Computed values

Within MEAM (force field), Mn3Co2Ni7 in Pmmm is found to have a lowest optical phonon frequency at Γ (imaginary shown as negative) of 96.15 1/cm. Sr2Cu3P4 in Ibam was studied in r2SCAN, where its bulk modulus K equals 80 GPa. KTiS2 in R-3m was studied in HSE06, where its calculated energy band gap equals 1.86 eV. C7H5NdO7S in P-1 was studied in r²SCAN+rVV10, where its bulk modulus K equals 47 GPa. Within HSE06 with spin–orbit coupling, Ga4Sb3As in I-42m is found to have an intrinsic conductivity per unit relaxation time (σ/τ) at T = 600 K of 0.0030 ×10¹⁸ per Ω m s and an intrinsic conductivity per unit relaxation time (σ/τ) at T = 900 K of 0.064 ×10¹⁸ per Ω m s. Within r2SCAN, LaMgGe in #62 is found to have an EFG tensor eigenvalue Vzz for La of 6.35 ×10²¹ V/m², a ηQ(La) of 0.37, an absolute value of eQV_zz/h at the lanthanum nucleus of 31.6 MHz, a highest La NQR frequency of 6.68 MHz, an EFG tensor eigenvalue Vzz for Mg of 0.67 ×10²¹ V/m² and a ηQ(Mg) of 0.58. Within r2SCAN, UPdPt6 in #123 is found to have an electronic DOS at the Fermi energy of 0.72 per eV per atom. Zr2N2Se in #194 was studied in r2SCAN, where its position of the strongest infrared absorption band equals 477 1/cm, its infrared intensity IIR of the strongest IR-active phonon equals 5588 km/mol, its IR intensity summed over all modes equals 8416 km/mol and its maximum polar-mode LO frequency ωLO equals 658 1/cm.